Calculated properties

| Formula | Symmetry | System | Theory | Remark | Result |
|---|---|---|---|---|---|
| In2Ge | Fm-3m | - | PET-OMat-S (machine-learned potential) | - | frequency of the lowest Γ-point optical mode (negative values denote imaginary frequencies) 87.70 cm-1 |
| yttrium cobalt arsenide (YCo2As2) | I4/mmm, #139 | - | PET-OMat-S (machine-learned potential) | - | frequency of the lowest Γ-point optical mode (negative values denote imaginary frequencies) 117.0 cm-1 |
| Ta2Os | P-3m1 | - | SevenNet-l3i5 (machine-learned potential) | - | frequency of the lowest Γ-point optical mode (negative values denote imaginary frequencies) 72.17 cm-1 |
| cesium rubidium gold bromide (CsRb5Au2Br4) | C2/m, #12 | ε_biax = -1.5% in the (001) plane | GGA-PBEsol | - | frequency of the lowest Γ-point optical mode (negative values denote imaginary frequencies) 32.37 cm-1; direction-averaged optical dielectric constant 3.014; n_∞ (orientational average) 1.736 |
| cadmium lanthanum lead oxide (CdLa2PbO6) | R3, #146 | - | MACE-MPA-0 (machine-learned potential) | - | frequency of the lowest Γ-point optical mode (negative values denote imaginary frequencies) 93.01 cm-1 |
| TiPt2S2Se4 | P3m1, #156 | external pressure of 2 GPa | GFN1-xTB (tight binding) | doubtful: it relaxed to a cell whose proportions differ from the given one's by over 8% | frequency of the lowest Γ-point optical mode (negative values denote imaginary frequencies) -45.78 cm-1 |
| strontium copper arsenide (SrCu4As2) | R-3m, #166 | - | PET-OMat-S (machine-learned potential) | - | frequency of the lowest Γ-point optical mode (negative values denote imaginary frequencies) 63.89 cm-1 |
| TaSnSSe3 | P3m1, #156 | +4.5% shear, axes [11-20] and [1-100] | r2SCAN+D3(BJ) | - | frequency of the lowest Γ-point optical mode (negative values denote imaginary frequencies) 21.74 cm-1 |
| vanadium boride (VB2) | P63/mmc, #194 | - | GGA-PBEsol | - | frequency of the lowest Γ-point optical mode (negative values denote imaginary frequencies) 154.8 cm-1 |
| intermetallic Ru2PtAl3 | Cmmm, #65 | external pressure of 1.5 GPa | PET-OMAD-S (machine-learned potential) | - | frequency of the lowest Γ-point optical mode (negative values denote imaginary frequencies) 115.6 cm-1 |
| Al2Ga2P2BiSb | Pmm2, #25 | - | PET-OMAD-S (machine-learned potential) | - | frequency of the lowest Γ-point optical mode (negative values denote imaginary frequencies) 47.78 cm-1 |
| cubic perovskite BaNbO3 | Pm-3m, #221 | - | SevenNet-0 (machine-learned potential) | - | frequency of the lowest Γ-point optical mode (negative values denote imaginary frequencies) 115.3 cm-1 |
| intermetallic Ta4Au | Fmmm, #69 | - | GGA-PBEsol | - | frequency of the lowest Γ-point optical mode (negative values denote imaginary frequencies) 30.06 cm-1 |
| cadmoselite (CdSe) | - | +2% biaxial (10-10) strain at constant perpendicular cell length | LDA | - | frequency of the lowest Γ-point optical mode (negative values denote imaginary frequencies) 36.82 cm-1 |
| intermetallic Co5Al4Pb | P4/mmm, #123 | - | MACE-MPA-0 (machine-learned potential) | - | frequency of the lowest Γ-point optical mode (negative values denote imaginary frequencies) 41.00 cm-1 |
| ZnAt2 | I-42d, #122 | - | GGA-PBEsol | - | frequency of the lowest Γ-point optical mode (negative values denote imaginary frequencies) 29.62 cm-1; direction-averaged optical dielectric constant 5.828; n_∞ (orientational average) 2.414 |